First-principles data

Task: estimate the r2SCAN result for Y2MgCo2 (P4/mbm).
Answer: ε″ (interband, 3 eV) 12 and ε″ (interband, 5 eV) 3.6

Q: What does r2SCAN give for SrCaNi2 (Amm2)?
A: The ε″ (interband, 3 eV) is 9.7 and the ε″ (interband, 5 eV) is 2.9.

Q: What does r2SCAN give for ScPd$_6$As (No. 123)?
A: The ε″ (interband, 3 eV) is 16 and the ε″ (interband, 5 eV) is 8.5.

Task: estimate the r2SCAN result for Sc$_3$RhAu$_2$ (No. 123).
Answer: ε″ (interband, 3 eV) 6.8 and ε″ (interband, 5 eV) 9.0

Q: What does r2SCAN give for CaLa$_4$Pt$_4$ (No. 87)?
A: The ε″ (interband, 3 eV) is 6.5 and the ε″ (interband, 5 eV) is 5.9.

Q: What does r2SCAN give for Zr$_3$Pd$_2$PtZn$_3$ (No. 189)?
A: The ε″ (interband, 3 eV) is 13 and the ε″ (interband, 5 eV) is 9.0.

Q: What does r2SCAN give for PdCu2Au6 (C2/m)?
A: The ε″ (interband, 3 eV) is 8.6 and the ε″ (interband, 5 eV) is 5.0.

Task: estimate the r2SCAN result for Mn$_4$AlSiC$_2$ (No. 187).
Answer: ε″ (interband, 3 eV) 15 and ε″ (interband, 5 eV) 13